CPtV2 in P63/mmc, no. 194 | r2SCAN | formation energy from the elements: -0.64 eV per atom
NiCu4 in I4/mmm | r²SCAN+rVV10 | density of states within about 0.2 eV of the Fermi energy: 0.476 states/eV per atom
P5Re2 in P-1, no. 2 | r2SCAN | occupation n_5d per Re atom: 6.1 | centre of gravity of the occupied Re 5d states with respect to the top of the valence band: -3.25 eV | occupation n_3p per P atom: 3.4 | centre of gravity of the occupied P 3p states with respect to the top of the valence band: -4.73 eV
PtGeAs in P21/c | r2SCAN | B0: 138 GPa
InGa5Se5S in Cm, at 2 GPa | HSE06+D3(BJ) | mean atomic volume: 22.7 A^3/atom
Al4InN8Sc3 in Pm, no. 6, neutral Al vacancy (VAl) (site 3 of 4), 48-atom cell, chemical potentials of the pure elements | r²SCAN+rVV10 (remark: doubtful: it includes the strain energy of another functional's geometry) | defect formation enthalpy ΔHf: 9.14 eV
palmierite-type Ba3Nb2O8 in R-3m | r²SCAN+rVV10 | B0: 78 GPa
CrB-type SrGe in Cmcm | r2SCAN | average Sr vibrational frequency ωav: 109 cm⁻¹ | average Ge vibrational frequency ωav: 129 cm⁻¹
single-layer zirconium triselenide contacted by scandium(10-10) | r²SCAN+rVV10 (remark: the sheet didn't stay whole) | rigid work of separation: 5.82 J m-2 | interfacial separation d_int: 1.44 angstrom | contact work function: 3.66 eV | E_vac(with sheet) − E_vac(without sheet): 1.66 eV
CaFO in C2/m, no. 12 | r²SCAN+D3(BJ) (remark: without LO-TO splitting) | highest optical phonon frequency at Γ: 903 cm⁻¹
strontium fluoride (111) grown on aluminum fluoride (01-12) | r²SCAN+rVV10 | W_sep: 1.01 J m-2 | shortest film–substrate distance: 1.77 angstrom | potential step due to the interface dipole: -2.72 eV
AuBaGaMg2 in I4mm, no. 107 | r2SCAN | C11: 74.1 GPa | C12: 23.4 GPa | C13: 40.9 GPa | C33: 53.8 GPa | C44: 19.8 GPa | C66: 9.3 GPa
AlO6TeY in P-31c, no. 163, conduction electrons | HSE06 with spin–orbit coupling | (S²σ/τ)_max at T = 300 K: 8.4 ×10¹⁰ W/(m K² s) | (S²σ/τ)_max at T = 600 K: 19 ×10¹⁰ W/(m K² s) | (S²σ/τ)_max at T = 900 K: 28 ×10¹⁰ W/(m K² s)
Mg2NaS4Y in P2/c, no. 13 | r2SCAN | magnetic moment per atom: 0.00 μB/atom
Ge4HfNi4Zr2 in Immm, no. 71, under uniaxial strain of -0.5% in the [100] direction | r2SCAN | mean atomic volume: 14.9 A^3/atom
Ga8GePt6 in R-3, no. 148 | LDA | density of states within about 0.4 eV of the Fermi energy: 0.211 states/eV per atom